* stannite-type copper iron tin selenide, at 300 K: r2SCAN frequency below which heat is carried (50%) 30 cm-1, frequency below which heat is carried (90%) 71 cm-1
* FrCaBO3 in P2_13, at 300 K: r2SCAN frequency below which heat is carried (50%) 29 cm-1, frequency below which heat is carried (90%) 226 cm-1
* SnMoO4 in I41md, at 600 K: r2SCAN frequency below which heat is carried (50%) 90 cm-1, frequency below which heat is carried (90%) 209 cm-1
* Ge2V2O7 in C2/c, at 300 K: r2SCAN+U frequency below which heat is carried (50%) 49 cm-1, frequency below which heat is carried (90%) 195 cm-1
* Sb2AsSe2 in C2/m, at 300 K: r2SCAN+rVV10 frequency below which heat is carried (50%) 32 cm-1, frequency below which heat is carried (90%) 82 cm-1
* Gd3Y13O24 in C2, at 300 K: r2SCAN frequency below which heat is carried (50%) 57 cm-1, frequency below which heat is carried (90%) 105 cm-1
* CuBO2 in I-42d, at 300 K: r2SCAN frequency below which heat is carried (50%) 107 cm-1, frequency below which heat is carried (90%) 586 cm-1
* Zn2GaV3O8 in R-3, at 300 K: r2SCAN+U frequency below which heat is carried (50%) 70 cm-1, frequency below which heat is carried (90%) 165 cm-1
* LiInSi2O6 clinopyroxene, at 300 K: r2SCAN frequency below which heat is carried (50%) 73 cm-1, frequency below which heat is carried (90%) 228 cm-1
* Co2AlSi2 in P-3m1, at 600 K: r2SCAN frequency below which heat is carried (50%) 109 cm-1, frequency below which heat is carried (90%) 227 cm-1
* Zn3In2Se6 in R3, at 300 K: r2SCAN+rVV10 frequency below which heat is carried (50%) 30 cm-1, frequency below which heat is carried (90%) 59 cm-1
* Sr2Mg2P3 in C2/m, at 300 K: r2SCAN frequency below which heat is carried (50%) 51 cm-1, frequency below which heat is carried (90%) 159 cm-1
* beta-hafnium nitride bromide in R-3m, at 300 K: r2SCAN+rVV10 frequency below which heat is carried (50%) 80 cm-1, frequency below which heat is carried (90%) 150 cm-1
* KPdZrF7 in Pnna, at 300 K: r2SCAN frequency below which heat is carried (50%) 49 cm-1, frequency below which heat is carried (90%) 328 cm-1
* GaAl3P4 in P-43m, at 600 K: r2SCAN frequency below which heat is carried (50%) 78 cm-1, frequency below which heat is carried (90%) 195 cm-1
* MoTe2O7 in P2_1/c, at 600 K: r2SCAN frequency below which heat is carried (50%) 35 cm-1, frequency below which heat is carried (90%) 357 cm-1
* La2ZnMnO6 in P2_1/c, at 300 K: r2SCAN+U frequency below which heat is carried (50%) 52 cm-1, frequency below which heat is carried (90%) 214 cm-1
* Ga3O3(AsO4) in R3m, at 300 K: r2SCAN frequency below which heat is carried (50%) 68 cm-1, frequency below which heat is carried (90%) 180 cm-1
* RbMg4Sb3 in P4/mmm, at 300 K: r2SCAN+rVV10 frequency below which heat is carried (50%) 48 cm-1, frequency below which heat is carried (90%) 227 cm-1
* PrBi2O4Br in P4/mmm, at 600 K: r2SCAN frequency below which heat is carried (50%) 53 cm-1, frequency below which heat is carried (90%) 298 cm-1
* vacancy-ordered double perovskite cesium hexaiodoplatinate(IV), at 300 K: r2SCAN+rVV10 frequency below which heat is carried (50%) 19 cm-1, frequency below which heat is carried (90%) 49 cm-1
* CaMn2P2 in P-3m1, at 300 K: r2SCAN frequency below which heat is carried (50%) 72 cm-1, frequency below which heat is carried (90%) 140 cm-1
* SnSi2O6 in C2/c, at 300 K: r2SCAN frequency below which heat is carried (50%) 70 cm-1, frequency below which heat is carried (90%) 229 cm-1
* Sr4GeN4 in P2_1/c, at 300 K: r2SCAN frequency below which heat is carried (50%) 40 cm-1, frequency below which heat is carried (90%) 138 cm-1
* GdY7O12 in I2_12_12_1, at 300 K: r2SCAN frequency below which heat is carried (50%) 52 cm-1, frequency below which heat is carried (90%) 117 cm-1
* vanadium hemicarbide in P-3m1, at 600 K: r2SCAN frequency below which heat is carried (50%) 196 cm-1, frequency below which heat is carried (90%) 263 cm-1
* CeMo6S8 in R-3, at 600 K: r2SCAN frequency below which heat is carried (50%) 48 cm-1, frequency below which heat is carried (90%) 129 cm-1
* GdCrO3 in Pnma, at 600 K: r2SCAN+U frequency below which heat is carried (50%) 64 cm-1, frequency below which heat is carried (90%) 253 cm-1
* TeSe5 in C2, at 300 K: r2SCAN+rVV10 frequency below which heat is carried (50%) 33 cm-1, frequency below which heat is carried (90%) 82 cm-1
* Hf2NiRuSb2 in I-42d, at 300 K: r2SCAN frequency below which heat is carried (50%) 61 cm-1, frequency below which heat is carried (90%) 143 cm-1
* ScAgPo2 in P-3m1, at 300 K: r2SCAN+rVV10 frequency below which heat is carried (50%) 38 cm-1, frequency below which heat is carried (90%) 165 cm-1
* dicalcium stannide in Pnma, at 600 K: r2SCAN frequency below which heat is carried (50%) 39 cm-1, frequency below which heat is carried (90%) 112 cm-1